Calculated properties

| Crystal | Symmetry | Theory | Thermal-conductivity-weighted median phonon mean free path Λ_50 at room temperature (Boltzmann transport, r2SCAN with Hubbard U) [nm] | Γ_4ph/Γ_total of heat-carrying phonons at room temperature (r2SCAN+U, BTE) [%] |
|---|---|---|---|---|
| CsMgVF6 | Imma | r2SCAN+U | 1.8 | 20.4 |
| SrFeTeO6 | C2 | r2SCAN+U | 25.1 | 4.6 |